Simulation summary

crystal & symmetry & method & result \\
\hline
orthorhombic Mg$_{3}$V$_{2}$O$_{8}$ (magnesium orthovanadate) & No. 64 & r2SCAN meta-GGA & unit cell volume 570.6 Å³; number of formula units Z 4 \\
trigonal Au$_{2}$Al$_{7}$N$_{7}$ (gold aluminum nitride) & No. 156 & r2SCAN meta-GGA & unit cell volume (Z = 1) 185.9 Å³ \\
hexagonal BaAg$_{2}$Zn$_{3}$ intermetallic & No. 191 & r2SCAN meta-GGA & unit cell volume 126.4 Å³; number of atoms in the cell 6 \\
triclinic KCuFeBr$_{5}$ (potassium copper iron bromide) & No. 1 & r2SCAN+U+rVV10 & unit cell volume 462.7 Å³; number of formula units Z 2; volume per atom 28.92 Å³ \\
orthorhombic ZnMnSnSe$_{4}$ (zinc manganese tin selenide) & No. 74 & r2SCAN meta-GGA & unit cell volume (28 atoms) 664.7 Å³ \\
monoclinic AlCu intermetallic & No. 12 & EAM (force field) & unit cell volume (16 atoms) 210.7 Å³ \\
FeB-type YNi & Pnma & PET-OMat-S (machine-learned potential) & unit cell volume 161.3 Å³; number of formula units Z 4; volume per atom 20.16 Å³ \\
rhombohedral Al$_{2}$AsSb & No. 160 & r2SCAN meta-GGA & unit cell volume (hexagonal axes) 313.5 Å³; number of formula units Z 3 \\